Calculated properties

1. barium aluminum silicide (Ba2AlSi) (P2_1/m): r2SCAN meta-GGA distance to the convex hull 39 meV/atom, crystal binding energy relative to isolated atoms 3.47 eV/atom, DOS(E_F) 0.40 per eV per atom, Sommerfeld parameter γ from the bare DOS at E_F 3.72 mJ/(mol K²), calculated density 3.93 g/cm3